Simulation summary

- monoclinic F$_{5}$NaTc (C2/c, #15): DFT (r2SCAN) hull distance 14 meV/atom, cohesive energy of the solid 4.31 eV atom⁻¹, volumetric mass density 3.41 g/cm³
- triclinic AgLu$_{3}$O$_{6}$ (P-1, #2): DFT (r2SCAN) hull distance 0.0 meV/atom, cohesive energy of the solid 6.22 eV atom⁻¹, volumetric mass density 9.47 g/cm³
- VO2 (I4/m): r2SCAN+U hull distance 60 meV/atom, volumetric mass density 3.82 g/cm³ [measured: VO2 (P21/c): density 4.65 g/cm³ (specific gravity)]
- malayaite (CaO$_{5}$SiSn): DFT (r2SCAN) hull distance 0.0 meV/atom, cohesive energy of the solid 5.78 eV atom⁻¹, volumetric mass density 4.52 g/cm³, energy of formation including the spin-orbit interaction -2.749 eV atom⁻¹ [measured: density 4.3 g/cm³ (malayaite)]
- Ba2ScGaTe5 (Cmc21): r2SCAN+rVV10 hull distance 6 meV/atom, cohesive energy of the solid 4.16 eV atom⁻¹, volumetric mass density 5.54 g/cm³, energy of formation including the spin-orbit interaction -1.466 eV atom⁻¹
- KGaGeS4 (P21): r2SCAN+rVV10 hull distance 0.0 meV/atom, cohesive energy of the solid 3.81 eV atom⁻¹, volumetric mass density 2.85 g/cm³
- tetragonal Ba$_{2}$Se$_{2}$Te (I4/mmm, #139): r2SCAN+rVV10 hull distance 30 meV/atom, cohesive energy of the solid 4.36 eV atom⁻¹, volumetric mass density 5.46 g/cm³, energy of formation including the spin-orbit interaction -1.884 eV atom⁻¹
- C2H6N2O (P21/c): r2SCAN+rVV10 hull distance 64 meV/atom, cohesive energy of the solid 4.24 eV atom⁻¹, volumetric mass density 1.46 g/cm³
- FrHF2 (I4/mcm): DFT (r2SCAN) hull distance 0.0 meV/atom, volumetric mass density 5.56 g/cm³, energy of formation including the spin-orbit interaction -2.365 eV atom⁻¹
- tetragonal Cl$_{3}$O$_{2}$Rb$_{7}$ (I4/mmm, #139): r2SCAN+rVV10 hull distance 51 meV/atom, cohesive energy of the solid 2.95 eV atom⁻¹, volumetric mass density 3.16 g/cm³
- monoclinic CaNp$_{2}$Rb$_{3}$S$_{6}$ (C2/m, #12): r2SCAN+rVV10 hull distance 0.0 meV/atom, cohesive energy of the solid 4.69 eV atom⁻¹, volumetric mass density 4.76 g/cm³, energy of formation including the spin-orbit interaction -1.919 eV atom⁻¹
- GdTbZn2As2O2 (P4mm): DFT (r2SCAN) (remark: 4f levels left out) hull distance 0.0 meV/atom, volumetric mass density 7.50 g/cm³, M$_{tot}$ (excl. Tb 4f) 0.00 μB per formula unit
- orthorhombic BrCdHgP (Pmma, #51): r2SCAN+rVV10 hull distance 47 meV/atom, cohesive energy of the solid 2.20 eV atom⁻¹, volumetric mass density 6.09 g/cm³, energy of formation including the spin-orbit interaction -0.428 eV atom⁻¹
- trigonal BrHgInSe (P3m1, #156): r2SCAN+rVV10 hull distance 61 meV/atom, cohesive energy of the solid 2.47 eV atom⁻¹, volumetric mass density 6.57 g/cm³, energy of formation including the spin-orbit interaction -0.573 eV atom⁻¹
- orthorhombic Br$_{4}$NaRb$_{3}$ (Cmmm, #65): r2SCAN+rVV10 hull distance 37 meV/atom, cohesive energy of the solid 3.10 eV atom⁻¹, volumetric mass density 3.40 g/cm³
- triclinic H$_{5}$As$_{3}$O$_{10}$ (triarsenic acid) (P-1, #2): r2SCAN+rVV10 hull distance 0.0 meV/atom, cohesive energy of the solid 3.94 eV atom⁻¹, volumetric mass density 3.63 g/cm³
- sodium cobalt chloride (Na3CoCl6) (P-1): r2SCAN+U hull distance 69 meV/atom, volumetric mass density 2.34 g/cm³
- trigonal RhBr$_{3}$ (rhodium(III) bromide) (P-31c, #163): r2SCAN+rVV10 hull distance 0.0 meV/atom, cohesive energy of the solid 3.13 eV atom⁻¹, volumetric mass density 5.53 g/cm³ [measured: RhBr3 (monoclinic, C2/m): density 5.56 g/cm³]
- hexagonal CsGdTe$_{2}$ (P6$_{3}$/mmc, #194): r2SCAN+rVV10 hull distance 0.0 meV/atom, cohesive energy of the solid 4.17 eV atom⁻¹, volumetric mass density 5.74 g/cm³, energy of formation including the spin-orbit interaction -1.642 eV atom⁻¹
- LiPb2PaS5 (Cmc21): r2SCAN+rVV10 hull distance 23 meV/atom, cohesive energy of the solid 4.58 eV atom⁻¹, volumetric mass density 6.17 g/cm³, energy of formation including the spin-orbit interaction -1.189 eV atom⁻¹
- rhombohedral Sc$_{2}$S$_{3}$ (scandium(III) sulfide) (R-3m, #166): r2SCAN+rVV10 hull distance 90 meV/atom, cohesive energy of the solid 5.66 eV atom⁻¹, volumetric mass density 2.75 g/cm³ [measured: Sc2S3 (Fddd): cohesive energy 5.71 eV per atom (heats of formation); Sc2S3 (orthorhombic, Fddd): density 2.96 g/cm³ (powder, x-ray diffraction)]
- PrMoO4 (C2/c): r2SCAN+U (remark: 4f levels left out) hull distance 0.0 meV/atom, volumetric mass density 6.18 g/cm³, net non-4f magnetic moment 0.00 μB per formula unit
- hexagonal B$_{3}$Ce$_{2}$Co$_{7}$ (P6/mmm, #191): DFT (r2SCAN) hull distance 12 meV/atom, cohesive energy of the solid 5.27 eV atom⁻¹, volumetric mass density 8.61 g/cm³
- rhombohedral GaO$_{6}$SbZn$_{2}$ (R3, #146): DFT (r2SCAN) hull distance 42 meV/atom, cohesive energy of the solid 4.25 eV atom⁻¹, volumetric mass density 6.66 g/cm³, energy of formation including the spin-orbit interaction -1.710 eV atom⁻¹